Calculated properties

compound, space group, theory, remark, result
AuInO2, R-3m, HSE06 with spin–orbit coupling, -, intrinsic Seebeck coefficient at 600 K -142 μV/K; intrinsic Seebeck coefficient at 900 K -109 μV/K
Ca4PNSe, Cmcm, HSE06 with spin–orbit coupling, -, intrinsic Seebeck coefficient at 900 K -210 μV/K
ordered GeTe0.75Se0.25, R3m, r2SCAN with spin–orbit coupling, "The undoped crystal's own electrons and holes change the coefficient by 10 μV/K or more up to 10¹⁹ per cm³ at 600 K and up to 10²⁰ at 900 K, and the second set's often at heavier doping and lower temperature too. Those values hang on the gap, and on giving electrons and holes the same relaxation time. r2SCAN usually makes a gap too narrow. HSE06 gives these bands a gap of 0.42 eV", undoped a-axis Seebeck coefficient at 300 K 324 μV/K; undoped a-axis Seebeck coefficient at 600 K 202 μV/K; undoped a-axis Seebeck coefficient at 900 K 156 μV/K; Seebeck coefficient S_c of the undoped material at 300 K -56 μV/K; Seebeck coefficient S_c of the undoped material at 600 K 11 μV/K; Seebeck coefficient S_c of the undoped material at 900 K 23 μV/K
Ca4BiAsO, I4mm, r2SCAN with spin–orbit coupling, -, undoped a-axis Seebeck coefficient at 600 K -37 μV/K; undoped a-axis Seebeck coefficient at 900 K -33 μV/K; Seebeck coefficient S_c of the undoped material at 600 K -363 μV/K; Seebeck coefficient S_c of the undoped material at 900 K -256 μV/K
SrSnS2, Cm, r2SCAN with spin–orbit coupling, "The undoped crystal's own electrons and holes change the coefficient by 10 μV/K or more up to 10¹⁸ per cm³ at 900 K, and the second set's often at heavier doping and lower temperature too. Those values hang on the gap, and on giving electrons and holes the same relaxation time. r2SCAN usually makes a gap too narrow. HSE06 gives these bands a gap of 0.82 eV", Seebeck coefficient along the most conductive principal axis at 300 K without doping -128 μV/K; Seebeck coefficient along the most conductive principal axis at 600 K without doping -76 μV/K; Seebeck coefficient along the most conductive principal axis at 900 K without doping -57 μV/K; zero-doping Seebeck coefficient at 300 K in the second most conductive principal direction 113 μV/K; zero-doping Seebeck coefficient at 900 K in the second most conductive principal direction -31 μV/K
La2ZrS5, Pnma, r2SCAN with spin–orbit coupling, -, intrinsic Seebeck coefficient at 900 K 51 μV/K
Hg3BeTe4, I-42m, r2SCAN with spin–orbit coupling, "The undoped crystal's own electrons and holes change the coefficient by 10 μV/K or more up to 10¹⁹ per cm³ at 600 K and up to 10¹⁹ at 900 K, and the second set's often at heavier doping and lower temperature too. Those values, of which some even have their sign reversed, hang on the gap, and on giving electrons and holes the same relaxation time. r2SCAN usually makes a gap too narrow. HSE06 gives these bands a gap of 0.60 eV", undoped a-axis Seebeck coefficient at 300 K -326 μV/K; undoped a-axis Seebeck coefficient at 600 K -175 μV/K; undoped a-axis Seebeck coefficient at 900 K -130 μV/K; Seebeck coefficient S_c of the undoped material at 300 K -301 μV/K; Seebeck coefficient S_c of the undoped material at 600 K -146 μV/K; Seebeck coefficient S_c of the undoped material at 900 K -96 μV/K
BiAsS3, Pnma, r2SCAN with spin–orbit coupling, "The undoped crystal's own electrons and holes change the coefficient by 10 μV/K or more up to 10¹⁹ per cm³ at 900 K, and the second set's often at heavier doping and lower temperature too. Those values hang on the gap, and on giving electrons and holes the same relaxation time. r2SCAN usually makes a gap too narrow. HSE06 gives these bands a gap of 1.29 eV", intrinsic Seebeck coefficient at 600 K -453 μV/K; intrinsic Seebeck coefficient at 900 K -292 μV/K